{"formula": "Zr3Rh4Al8", "sg": "No. 225", "xc": "DFT-r2SCAN", "elastic constant (C11) [GPa]": 268, "elastic constant (C12) [GPa]": 106, "elastic constant (C44) [GPa]": 110}